DFT results

monoclinic zirconium palladium antimonide (Zr3Pd4Sb4) in Pm; r²SCAN; antimony 5p occupation number per atom: 3.6; antimony 5p band centre (filled states only, Fermi level at zero): -3.65 eV
kermesite (antimony oxysulfide) in P-1, tellurium-on-antimony substitution (Te(Sb)), on the 2i (0.04, 0.67, 0.13) site; r2SCAN+rVV10 with HSE06 band edges (remark: further charges may be stable); number of unpaired electrons in the +1 charge state: 0.00; number of unpaired electrons in the 0 charge state: 1
WMn3B4 in Pm; r²SCAN; tungsten 5d occupation number per atom: 5.0; tungsten 5d band centre (filled states only, Fermi level at zero): -3.87 eV; manganese 3d occupation number per atom: 5.7; manganese 3d band centre (filled states only, Fermi level at zero): -2.63 eV; boron 2p occupation number per atom: 2.7; boron 2p band centre (filled states only, Fermi level at zero): -5.26 eV
orthorhombic lanthanum manganese rhodium boride (La2Mn2Rh3B4) in Fmmm; MACE-MPA-0 (machine-learned potential); VRH shear modulus G: 59.88 GPa; E_Hill: 158.0 GPa; ω_max(Γ) of the simulation cell: 639.5 cm^-1; La2Mn5B4–La2Rh5B4 mixing energy (Fmmm endmembers as reference): 47.53 meV per atom; Voigt-Reuss-Hill Poisson ratio ν_VRH: 0.319; longitudinal sound speed in the polycrystalline material: 5.379 km s⁻¹
monoclinic Th5FePd14 intermetallic in C2/m, (11-1) surface; r²SCAN; E_surf: 1.40 J/m²
EuSbO4 in P21/c, at 600 K; r²SCAN; κ_ph: 2.9 W/m-K; phonon thermal conductivity of the isotopically pure crystal: 2.9 W/m-K; lattice thermal conductivity κ_L for 100 nm grains: 2.3 W/m-K; lattice contribution to the thermal diffusivity: 0.96 mm²/s; isochoric heat capacity per unit volume: 2.98 MJ/(m³ K); specific-heat-weighted anharmonic phonon linewidth in percent of frequency: 3.4
tetragonal YAgIn2 intermetallic in I4/mmm; r²SCAN; principal EFG component V_zz at the Y site: 1.17 ×10²¹ V/m²; η_Q(Y): 0.00; principal EFG component V_zz at the Ag site: -0.37 ×10²¹ V/m²; η_Q(Ag): 0.00
Sc3Bi2Te in Fddd; r2SCAN+rVV10; average Sc Bader charge: 1.55 e; average Bi Bader charge: -1.60 e; average Te Bader charge: -1.43 e
hexagonal Y3Pd2Sn3 intermetallic in P-62m; r²SCAN; Pd–Sn nearest-neighbor distance: 2.89 angstrom; Y–Pd nearest-neighbor distance: 2.99 angstrom
beta-triniobium octabromide; r2SCAN+rVV10; shear modulus: 18.4 GPa; E-modulus: 46.3 GPa; Poisson ratio (ν): 0.26; theoretical density: 5.38 g/cc; B: 26.8 GPa; universal elastic anisotropy (A_U): 4.5 [experiment: density = 5.404 g/cm³ (β, X-ray density)]
Fe5Co2 in C2/m; EAM (force field); softest optical mode frequency at q = 0 (negative if unstable): 145.8 cm^-1
cubic sodium cadmium fluoride (Na6CdF8) in Fm-3m; r²SCAN; conduction-band effective mass: 0.63 m_e